Computed values

| crystal | space group | functional | remark | result | measured |
|---|---|---|---|---|---|
| amorphous Ge26S39Te35 | - | r2SCAN+rVV10 | a learned potential made the glass | gravimetric density 4.047 g/cm3; elastic modulus (E) 18.4 GPa; CN_avg 2.55; mean bond distance 2.416 Å; formation energy per atom (E$_{form}$) -0.140 eV per atom | - |
| AlZnHgCuTe$_{4}$ | I$\bar{4}$ | r2SCAN+rVV10 | - | volumetric mass density 6.20 g/cm3; energy relative to competing phases 6 meV per atom; energy of cohesion 2.91 eV per atom | - |
| CuMn$_{6}$P$_{7}$O$_{24}$ | P2$_{1}$/m | r2SCAN+U | - | volumetric mass density 3.58 g/cm3; energy relative to competing phases 19 meV per atom | - |
| InPdMgSb$_{3}$ | P3m1 | r2SCAN+rVV10 | - | volumetric mass density 6.33 g/cm3; energy relative to competing phases 80 meV per atom; energy of cohesion 3.20 eV per atom; density of states at the Fermi level 0.36 per eV per atom | - |
| a-SbSe (atomic ratio Sb:Se = 7:93) | - | r2SCAN+rVV10 | - | gravimetric density 4.345 g/cm3; elastic modulus (E) 11.940 GPa; mean bond distance 2.418 Å | - |
| ScY$_{6}$S$_{8}$ | Fm$\bar{3}$m | r2SCAN+rVV10 | - | volumetric mass density 4.23 g/cm3; energy relative to competing phases -2 meV per atom; energy of cohesion 6.01 eV per atom; density of states at the Fermi level 0.36 per eV per atom | - |
| a-Ta$_{12.8}$Zr$_{10.9}$Ti$_{7.5}$O$_{68.8}$ | - | r2SCAN+rVV10 | a learned potential made the glass | gravimetric density 6.272 g/cm3; elastic modulus (E) 117.144 GPa; average cation coordination 5.952; mean bond distance 2.023 Å; formation energy per atom (E$_{form}$) -3.302 eV per atom | - |
| Sr$_{3}$CoC$_{3}$N$_{3}$ | P6$_{3}$/m | r²SCAN | - | volumetric mass density 3.78 g/cm3; energy relative to competing phases -94 meV per atom; energy of cohesion 5.47 eV per atom | - |
| InGeTe$_{3}$ | R$\bar{3}$ | r2SCAN+rVV10 | - | volumetric mass density 5.95 g/cm3; energy of cohesion 3.11 eV per atom | - |
| La8ReZn7C8 | Cm | r²SCAN | - | volumetric mass density 6.38 g/cm3; energy relative to competing phases 150 meV per atom; energy of cohesion 4.83 eV per atom; density of states at the Fermi level 0.70 per eV per atom | - |
| SnCaP | P4/nmm | r2SCAN+rVV10 | - | volumetric mass density 4.14 g/cm3; energy relative to competing phases -15 meV per atom; energy of cohesion 3.94 eV per atom; density of states at the Fermi level 0.23 per eV per atom | - |
| a-Hf$_{28.7}$Y$_{7.6}$Si$_{1.9}$O$_{40.2}$N$_{21.6}$ | - | r2SCAN+rVV10 | a learned potential made the glass | gravimetric density 8.592 g/cm3; elastic modulus (E) 146.140 GPa; average cation coordination 5.943; mean bond distance 2.155 Å; formation energy per atom (E$_{form}$) -2.974 eV per atom | - |
| AlHo | Cmcm | r²SCAN | - | volumetric mass density 6.65 g/cm3; density of states at the Fermi level 0.588 per eV per atom | AlHo (Pbcm): density 6.892 g/cm³ (X-ray density) |
| Hf$_{2}$Sc$_{4}$C$_{4}$NBr | P$\bar{3}$m1 | r²SCAN | - | volumetric mass density 6.74 g/cm3; energy relative to competing phases 101 meV per atom; energy of cohesion 6.61 eV per atom; density of states at the Fermi level 0.07 per eV per atom | - |
| In$_{2}$MgS$_{4}$ | P4$_{1}$22 | r2SCAN+rVV10 | - | volumetric mass density 4.12 g/cm3; energy relative to competing phases -6 meV per atom; energy of cohesion 3.83 eV per atom | In2MgS4 (spinel, Fd-3m): density 4.132 g/cm³ (X-ray density) |
| Nb2CoIr2 | Cmmm | r²SCAN | - | volumetric mass density 14.11 g/cm3; energy relative to competing phases 54 meV per atom; energy of cohesion 6.79 eV per atom; density of states at the Fermi level 0.65 per eV per atom | - |